Simulation summary

We ran DFT-PBEsol on tetragonal TaRu2Co (P4/mmm) and found that its unit cell volume (4 atoms) is 53.92 Å³.
We ran PET-OMat-S (machine-learned potential) on VRu2NbO8 (Pm) and found that its unit cell volume (12 atoms) is 133.1 Å³.
When orthorhombic TaNbMoMn (Imm2) is calculated with DFT-PBEsol, the unit cell volume is 121.2 Å³ and the number of atoms in the cell is 8.
When orthorhombic Ba2PtO4 (Cmmm) is calculated with DFT-HSE06, the unit cell volume (Z = 2) is 269.2 Å³.
When CaF2-type Si2Ni is calculated with RPBE, the unit cell volume is 164.8 Å³, the number of atoms in the cell is 12 and the volume per atom is 13.73 Å³.
When CuAuAl2Se4 (I-4) is calculated with DFT-PBEsol, the unit cell volume (Z = 2) is 360.8 Å³ and the volume per atom is 22.55 Å³.
We ran DFT-PBEsol on tetragonal TaNbWMo (P4mm) and found that its unit cell volume is 65.53 Å³, its number of formula units Z is 1 and its volume per atom is 16.38 Å³.
When tetragonal KLiS (P4/nmm) is calculated with r2SCANh, the unit cell volume is 128.8 Å³, the number of atoms in the cell is 6 and the volume per atom is 21.47 Å³.
We ran DFT-PBE on trigonal Al4TiC4 (P-3m1) and found that its unit cell volume (Z = 2) is 203.8 Å³.
When Zn5Ga3 (Cmmm) is calculated with DFT-r2SCAN, the unit cell volume is 246.7 Å³ and the number of formula units Z is 2.
When rhombohedral Ni3Fe2GeO8 (R3m) is calculated with r2SCAN+U, the unit cell volume (hexagonal axes, Z = 3) is 429.2 Å³.
We ran DFT-PBEsol on NbW5 (P-1) and found that its unit cell volume (Z = 1) is 95.67 Å³ and its volume per atom is 15.94 Å³.
When rhombohedral PtNi3 (R-3m) is calculated with HSE12, the unit cell volume (hexagonal axes, 12 atoms) is 154.3 Å³.
When orthorhombic TiVO4 (Pnc2) is calculated with DFT-PBEsol, the unit cell volume (Z = 2) is 118.3 Å³.
We ran DFT-r2SCAN on rhombohedral CaZnTi2O6 (R3) and found that its unit cell volume (hexagonal axes) is 326.4 Å³ and its number of atoms in the cell is 30.
We ran DFT (LDA) on A15 Nb3Ir and found that its unit cell volume (Z = 2) is 131.1 Å³.
We ran DFT-r2SCAN on orthorhombic Ca2AuSi (Amm2) and found that its unit cell volume is 203.0 Å³ and its number of formula units Z is 2.
When CrRuO4 (I41md) is calculated with r2SCAN+U, the unit cell volume is 246.2 Å³ and the number of atoms in the cell is 24.
When tetragonal InAlSb2 (P-4m2) is calculated with DFT-PBEsol, the unit cell volume is 126.6 Å³, the number of formula units Z is 1 and the volume per atom is 31.64 Å³.
We ran SOGGA on CsTlCu2Br4 (I222) and found that its unit cell volume is 523.0 Å³ and its number of atoms in the cell is 16.
We ran HSE06+D3 on rhombohedral CdAlBiTe (R3m) and found that its unit cell volume (hexagonal axes) is 381.4 Å³ and its number of formula units Z is 3.
When Ta2Nb4AsP5 (Cm) is calculated with TPSS, the unit cell volume (24 atoms) is 386.5 Å³.
We ran DFT-r2SCAN on trigonal manganese arsenide (P3m1) and found that its unit cell volume (8 atoms) is 150.1 Å³.
When orthorhombic SrHf44B90 (Cmmm) is calculated with DFT-r2SCAN, the unit cell volume (Z = 2) is 2686 Å³.
When orthorhombic AgMg3GaTe5 (C222_1) is calculated with r2SCAN+rVV10, the unit cell volume is 1283 Å³ and the number of formula units Z is 4.
We ran DFT-r2SCAN on cubic zirconium oxysulfide (P2_13) and found that its unit cell volume is 187.4 Å³ and its number of atoms in the cell is 12.
We ran DFT-PBEsol on cubic Cs3SF (Pm-3m) and found that its unit cell volume is 173.6 Å³ and its number of atoms in the cell is 5.
When hexagonal ZrCdCu (P-6m2) is calculated with MACE-MPA-0 (machine-learned potential), the unit cell volume is 55.08 Å³ and the number of formula units Z is 1.
We ran DFT-r2SCAN on La2Sc2O (P4/mmm) and found that its unit cell volume is 120.8 Å³ and its number of formula units Z is 1.
When orthorhombic TiZr2C2 (Immm) is calculated with DFT-HSE06, the unit cell volume (Z = 2) is 142.3 Å³.
When orthorhombic WGe5C6 (C222) is calculated with DFT-r2SCAN, the unit cell volume (Z = 2) is 297.0 Å³.
We ran DFT-r2SCAN on orthorhombic Pd5Au7 (Immm) and found that its unit cell volume (24 atoms) is 393.1 Å³.